Calculated properties

Task: estimate the MACE-MPA-0 (machine-learned potential) result for Rb2TeCl6 (space group Fm-3m, #225).
Answer: unit cell volume (36 atoms) 1194 Å³

Task: estimate the DFT-PBEsol result for AlAg (space group P-6m2, #187).
Answer: unit cell volume 32.36 Å³, number of atoms in the cell 2 and volume per atom 16.18 Å³

Task: estimate the DFT-HSE06 result for Co2Pt2Ni3 (space group Cm).
Answer: unit cell volume (Z = 2) 181.9 Å³

Task: estimate the MACE-MPA-0 (machine-learned potential) result for Y6As5Bi (space group C2/m, #12).
Answer: unit cell volume (24 atoms) 623.9 Å³

Task: estimate the r2SCAN+rVV10 result for C13H9NO6 (space group P-1, #2).
Answer: unit cell volume (Z = 2) 551.6 Å³ and volume per atom 9.510 Å³

Task: estimate the DFT-r2SCAN result for CdAgSi3As5 (space group P1, #1).
Answer: unit cell volume 229.0 Å³, number of formula units Z 1 and volume per atom 22.90 Å³

Q: What does PET-MAD-S 1.6 (machine-learned potential) give for AlGaAs2 (space group Pmn2_1, #31)?
A: The unit cell volume is 183.1 Å³ and the number of formula units Z is 2.

Task: estimate the SevenNet-l3i5 (machine-learned potential) result for PbPt2Sc (space group Fm-3m, #225).
Answer: unit cell volume 307.2 Å³ and number of atoms in the cell 16